Simulation summary

According to r2SCAN shifted to the HSE06 gap, Ca2CeZrP4 [P2/m, No. 10] has a refractive index at 589 nm (along a) of 3.10, a refractive index at 589 nm (along b) of 3.32 and a refractive index at 589 nm (perpendicular to the ab plane) of 3.17.